Calculated properties

Calculations on Cu6IrNi (space group P4/mmm) with PET-OMat-S (machine-learned potential) yield a unit cell volume of 96.66 Å³ and a number of formula units Z of 1.
With DFT (PBEsol), we obtain for SnGe3Se4 (space group I4/mmm) a unit cell volume (16 atoms) of 364.6 Å³.